| formula | space group | method | ab-plane hole mass [mₑ] |
|---|---|---|---|
| LiBiO2 | P4/nmm | r²SCAN+rVV10 | 0.26 |